r2SCAN with HSE06 band edges predicts that a Si_N center in beta-germanium nitride [P63/m] (Wyckoff site 6h, x = 0.33, y = 0.3, z = 0.25, in equilibrium with the competing phases the compound would decompose into) has a formation energy for EF in the middle of the band gap of 5.76 eV. r2SCAN+rVV10 with HSE06 band edges predicts that Li on Zn's site in Zn2TeSe [P3m1] (site 1a at 0 0 0, in the growth that favours it most) has a formation energy for EF in the middle of the band gap of -0.21 eV. r2SCAN+rVV10 with HSE06 band edges gives a H_i center in Hf3ZrS8 [R-3m] (in the growth limit that most favours this defect) a formation energy for EF in the middle of the band gap of 0.77 eV. r2SCAN with HSE06 band edges predicts that a N_Se center in FeSbSe [P21/c] (in the growth limit that most favours this defect) has a formation energy for EF in the middle of the band gap of 2.27 eV. r2SCAN+rVV10 with HSE06 band edges predicts that a F_Se center in Mg2CdSe3 [Cc] (lattice site 4a (0.37 0.09 0.12), growth environment most favourable for its incorporation) (remark: further charges may be stable) has a formation energy for EF in the middle of the band gap of 1.21 eV. r2SCAN+rVV10 with HSE06 band edges gives a Te_i center in wurtzite zinc telluride [P63mc] (in the growth limit that most favours this defect) a formation energy for EF in the middle of the band gap of 2.60 eV. r2SCAN with HSE06 band edges gives a V_Cu center in CuAlSeS [I212121] (in the growth limit that most favours this defect) a formation energy for EF in the middle of the band gap of -0.40 eV. r2SCAN with HSE06 band edges predicts that a C_Si center in Si2ON2 (disilicon dinitride oxide) [Cmc21] (in the growth limit that most favours this defect) has a formation energy for EF in the middle of the band gap of 4.51 eV. r2SCAN+rVV10 with HSE06 band edges predicts that a N_Te center in Al2TeSe2 [I41md] (in the growth limit that most favours this defect) has a formation energy for EF in the middle of the band gap of 3.26 eV. r2SCAN with HSE06 band edges predicts that a S_Se center in Zn4SeS3 [P-43m] (in the growth limit that most favours this defect) has a formation energy for EF in the middle of the band gap of -0.05 eV. r2SCAN with HSE06 band edges gives a Pb_Bi center in CaBi2O4 [C2/m] (in the growth limit that most favours this defect) a formation energy for EF in the middle of the band gap of 0.70 eV. r2SCAN+rVV10 with HSE06 band edges gives a N_S center in 1T-zirconium disulfide (in the growth limit that most favours this defect) a formation energy for EF in the middle of the band gap of 1.26 eV. r2SCAN with HSE06 band edges predicts that a H_i center in marcasite-type osmium ditelluride (in the growth limit that most favours this defect) has a formation energy for EF in the middle of the band gap of 1.43 eV. r2SCAN with HSE06 band edges predicts that an O_P center in chalcopyrite cadmium silicon phosphide (in the growth limit that most favours this defect) (remark: further charges may be stable) has a formation energy for EF in the middle of the band gap of 1.98 eV. r2SCAN with HSE06 band edges gives a Cr_Ca center in CaAgP [P-62m] (in the growth limit that most favours this defect) a formation energy for EF in the middle of the band gap of 1.71 eV. r2SCAN with HSE06 band edges gives a V_Os center in OsGa3 [P42/mnm] (in the growth limit that most favours this defect) a formation energy for EF in the middle of the band gap of 2.16 eV.